Calculated properties

When Ba<sub>4</sub>MnFeNbSbO<sub>12</sub> (P4<sub>2</sub>mc) is calculated with r2SCAN, the total spin moment is 0.00 μB per formula unit.
When Al2GeS (I-42d) is calculated with r2SCAN+rVV10, the total magnetic moment is 0.00 μB/formula unit.
When K3Fe(PO4)2 (P-3m1) is calculated with r2SCAN+U, the total spin moment per formula unit is 0.00 μB.
We ran AM05 on TiHf<sub>2</sub>V (F-43m) (remark: another spin order may be lower) and found that its total magnetic moment is 1.18 μB per formula unit.
We ran LDA on Mg<sub>3</sub>Tm (Pm-3m) (remark: other calculations of this phase find no net moment) and found that its magnetic moment is 1.24 μB/formula unit.
We ran r2SCAN on PtZn<sub>3</sub> (I4/mmm) and found that its total magnetic moment per formula unit is 0.00 μB.
We ran PBE+U on AgFeZrO<sub>4</sub> (Pnma) and found that its net magnetisation per formula unit is 0.00 μB.
When KMnCl3 (Imma) is calculated with r2SCAN+rVV10, the magnetic moment is 0.00 μB per formula unit.
When MnFe<sub>3</sub> (P4/mmm) is calculated with r2SCAN (remark: other calculations of this phase find no net moment), the net magnetisation per formula unit is 8.33 μB.
We ran r2SCAN on TiMnIrSi (F-43m) and found that its magnetic moment per formula unit is 0.00 μB.
We ran r2SCAN on Ho<sub>2</sub>Pt<sub>3</sub>Al<sub>9</sub> (Cmcm) (remark: 4f moments left out) and found that its net moment is 0.90 μB/formula unit.
When Ir<sub>2</sub>CuGa<sub>3</sub> (C2) is calculated with r2SCAN, the magnetic moment per formula unit is 0.00 μB.
We ran r2SCAN on Mg<sub>6</sub>Ga<sub>2</sub>Sn (P-62m) and found that its total spin moment is 0.00 μB per formula unit.
We ran r2SCAN on CuGa<sub>2</sub>Al<sub>5</sub> (Cmcm) and found that its magnetic moment is 0.00 μB/formula unit.
We ran LDA on ThMnSe<sub>3</sub> (Cmcm) (remark: not the ground state) and found that its magnetic moment is 4.67 μB per formula unit.
When Fe<sub>3</sub>Ni (P4/mmm) is calculated with WC, the magnetic moment per formula unit is 8.21 μB.
We ran r2SCAN+rVV10 on Ba<sub>2</sub>SrInO (P4/mmm) and found that its net magnetic moment is 0.00 μB per formula unit.
We ran r2SCAN on Zn<sub>2</sub>Co<sub>3</sub>IrS<sub>8</sub> (P4<sub>3</sub>32) and found that its net magnetic moment is 0.00 μB/formula unit.
We ran r2SCAN on CdV<sub>2</sub>P<sub>4</sub>O<sub>14</sub> (P-1) and found that its magnetic moment per formula unit is 4.0 μB.
We ran r2SCAN on Ta<sub>2</sub>Ru<sub>3</sub>Pd<sub>3</sub> (Pmmm) and found that its net magnetic moment is 0.00 μB per formula unit.
We ran HSE12 on Fe<sub>7</sub>Mo<sub>6</sub> (R-3m) (remark: other calculations of this phase find no net moment) and found that its magnetic moment is 20.04 μB/formula unit.
When CdAlSbS (R3m) is calculated with r2SCAN+rVV10, the net magnetic moment is 0.00 μB per formula unit.
We ran r2SCAN on NaTaS3 (C2/m) and found that its net moment per formula unit is 0.00 μB.
When Fe<sub>6</sub>AlSi (P4/mmm) is calculated with r2SCAN, the net magnetic moment is 11.00 μB/formula unit.
When ThZrBi (I4/mmm) is calculated with PBEsol, the total magnetic moment is 0.00 μB per formula unit.
When Li<sub>2</sub>PdH<sub>3</sub> (Immm) is calculated with r2SCAN, the net moment is 0.00 μB/formula unit.
When V<sub>3</sub>Co<sub>2</sub>Pd<sub>2</sub>Cu (P4/mmm) is calculated with PBEsol, the net magnetic moment is 0.00 μB per formula unit.
When HfFeIrZn (F-43m) is calculated with PBEsol (remark: another spin order may be lower), the net magnetisation per formula unit is 0.75 μB.
When MnFePd2 (I4/mmm) is calculated with PBEsol (remark: not the ground state; doubtful: it relaxed to a cell whose proportions differ from the given one's by over 8%), the magnetic moment is 7.41 μB/formula unit.
When Mn<sub>3</sub>FeIr<sub>12</sub> (Im-3m) is calculated with SOGGA (remark: another spin order may be lower), the total spin moment is 8.18 μB/formula unit.
We ran r2SCAN on NbSn (P2<sub>1</sub>3) and found that its total magnetic moment is 0.00 μB per formula unit.
We ran r2SCAN+rVV10 on Mg<sub>3</sub>Te<sub>2</sub>I<sub>2</sub> (P-4m2) and found that its total spin moment is 0.00 μB/formula unit.